Formula	Space group	System	Method	Result
HgInPSe	Pmn2$_{1}$, no. 31	-	r²SCAN+rVV10	Wulff-shape surface energy Σγ_hkl A$_{hkl}$/ΣA_hkl 0.47 J m-2; relative area of the most exposed facet family in the Wulff construction 37 %; Wulff shape flatness 1.63
Zn$_{2}$Ga$_{2}$O$_{5}$	P6$_{3}$/mmc, no. 194	face: (1 0 6)	DFT (r2SCAN)	Wulff-shape surface energy Σγ_hkl A$_{hkl}$/ΣA_hkl 1.18 J m-2; Wulff shape flatness 1; equilibrium crystal shape (ECS) elongation 1.69; Wadell sphericity of the Wulff polyhedron 0.91; formation energy at a particle size of 5 nm -1.734 eV per atom; A({106})/A$_{total}$ from the Wulff construction 20 %
La$_{4}$Bi$_{2}$Te	P4/mmm, no. 123	-	r²SCAN+rVV10	Wulff-shape surface energy Σγ_hkl A$_{hkl}$/ΣA_hkl 0.587 J m-2; relative area of the most exposed facet family in the Wulff construction 64 %; Wulff shape flatness 1; equilibrium crystal shape (ECS) elongation 1.1; Wadell sphericity of the Wulff polyhedron 0.85; formation energy at a particle size of 5 nm -0.906 eV per atom